Computed values

According to r2SCAN, KO6SV (No. 19) (remark: signs depend on the cell's orientation) has an ions' part of the Pockels coefficient (r63) of -0.86 pm/V, an ions' part of the Pockels coefficient (r41) of -0.65 pm/V and an ions' part of the Pockels coefficient (r52) of -0.45 pm/V. At the r2SCAN level, Ti2ZnAl3 (Cmmm) (spin-orbit: if heavy) shows a phonon-limited resistivity at 300 K along the best direction in r2SCAN, with any correction for spin-orbit coupling of 10.36 μΩ cm, a ratio of the highest to the lowest resistivity by direction in r2SCAN, with any correction for spin-orbit coupling of 1.89, a phonon-limited resistivity at 77 K by Ziman's formula of 1.21 μΩ cm, a rise of the phonon-limited resistivity with temperature at 300 K in r2SCAN, with any correction for spin-orbit coupling of 0.407 % per K, a Drude lifetime of the electrons at 300 K in r2SCAN, with any correction for spin-orbit coupling of 19.1 fs and a plasma energy in r2SCAN, with any correction for spin-orbit coupling of 4.18 eV. According to r²SCAN+rVV10, Bi2CaTe4 (No. 166) has a bulk over shear modulus of 1.67, a longitudinal sound speed of 2.90 km/s, a transverse sound speed of 1.67 km/s, a mean sound speed of 1.86 km/s, a Debye temperature of 170 K and a minimum lattice thermal conductivity of 0.33 W/(m K). According to r2SCAN, an isolated Au impurity in Al3C5Zr3 (No. 194) (remark: it replaces C; with a chemical potential of -0.48 eV for the replaced atom) has a heat of solution from its element of 2.79 eV. According to r²SCAN with HSE06 band edges, Te vacancy in Zn2MoO4(TeO3) (P21) (in the growth that favours it most) (remark: further charges may be stable) has a formation energy with Fermi level in mid gap of 4.81 eV. At the r²SCAN with HSE06 band edges level, substitutional C on the Si site (C_Si) in orthorhombic Ca2Si (No. 62) (in the growth regime where the defect forms most readily) shows a formation energy with Fermi level in mid gap of 1.70 eV. According to r2SCAN, C2GaGeSc4 (No. 187) has an elastic constant (C11) of 205 GPa, an elastic constant (C12) of 60.5 GPa, an elastic constant (C13) of 38.6 GPa, an elastic constant (C33) of 221 GPa and an elastic constant (C44) of 58.5 GPa. At the HSE06 level, Sc2HfO5 (Cmcm) shows a calculated band gap of 6.6 eV. According to r2SCAN, BrGdMoO4 (No. 2) has a mean on site force constant (Gd) of 169 N/m, a mean on site force constant (Mo) of 946 N/m, a mean on site force constant (O) of 252 N/m and a mean on site force constant (Br) of 59 N/m. At the HSE06 level, EuSe3Zr (No. 62) shows a calculated least direct gap of 0.59 eV. According to r2SCAN, CdMgS2 (No. 12) has an elastic constant (C46) of 8.4 GPa. According to HSE06+SOC, conduction electrons in zincblende MgS has a highest power factor over relaxation time (300 K) of 6.3 ×10¹⁰ W/(m K² s), a highest power factor over relaxation time (600 K) of 22 ×10¹⁰ W/(m K² s) and a highest power factor over relaxation time (900 K) of 43 ×10¹⁰ W/(m K² s). According to HSE06, Ce2Cs2Se6U (No. 12) has a calculated least direct gap of 2.66 eV. At the r²SCAN+rVV10 level, AgCuGaInTe4 (No. 82) (at a temperature of 300 K) shows a median free path (heat carriers) of 130 nm, a median speed (heat carriers) of 1.7 km/s and a median lifetime (heat carriers) of 61 ps. According to r2SCAN, PdSc2Si3 (No. 191) has an electrons per atom (filled shells, Sc 3d) of 1.9, a band centre from the Fermi level (filled shells, Sc 3d) of -2.34 eV, an electrons per atom (filled shells, Pd 4d) of 9.3, a band centre from the Fermi level (filled shells, Pd 4d) of -4.39 eV, an electrons per atom (filled shells, Si 3p) of 3.1 and a band centre from the Fermi level (filled shells, Si 3p) of -4.03 eV. According to r2SCAN, BiCa6Ga2 (No. 71) has an energy above hull of 59 meV/atom, a cohesive energy of 2.80 eV/atom, a density of 3.45 g/cm³ and a formation energy with spin-orbit coupling of -0.518 eV/atom. According to r²SCAN with HSE06 band edges, a S vacancy (V_S) in BaCuS3Sc (No. 63) (at (0, 0.37, 0.55), Wyckoff 8f, defect E_form minimized over allowed chemical potentials) (remark: further charges may be stable) has a formation energy with Fermi level at valence band top (charge +2) of 0.06 eV, a formation energy with Fermi level at valence band top (charge +1) of 1.20 eV and a formation energy with Fermi level at valence band top (charge 0) of 2.52 eV. At the r²SCAN with HSE06's shift level, a-Ge37As23Se40 (remark: a learned potential made the glass) shows a refractive index at 1550 nm of 3.433. At the r²SCAN+rVV10 with HSE06 band edges level, a MoSi2-type TaNi2(112)/cubic BaS(100) Schottky contact (remark: this method failed a lab check: a barrier's change between two metals on one substrate) shows an electron barrier of 0.43 eV and a hole barrier of 2.64 eV. According to r2SCAN, AgCu2La5 (No. 140) has a mean Bader charge (La) of 0.86 e, a mean Bader charge (Cu) of -1.32 e and a mean Bader charge (Ag) of -1.68 e. At the r²SCAN+rVV10 level, C6H2N2S2 (No. 2) shows an elastic constant (C44) of 5.8 GPa, an elastic constant (C55) of 13.2 GPa, an elastic constant (C66) of 10.5 GPa, an elastic constant (C14) of -1.7 GPa, an elastic constant (C15) of 7.9 GPa and an elastic constant (C16) of -1.6 GPa. At the r2SCAN level, the ScAu/c-BN(110) contact shows an interface energy of 2.34 J/m². According to SevenNet-l3i5 (machine-learned potential), V2WTa2 (R-3m) has a formation energy of -0.1 eV per atom. According to r2SCAN, SZn (No. 156) has an elastic constant (C11) of 133 GPa, an elastic constant (C12) of 56.7 GPa, an elastic constant (C13) of 45.1 GPa, an elastic constant (C33) of 147 GPa, an elastic constant (C44) of 30.7 GPa and an elastic constant (C14) of -9.9 GPa.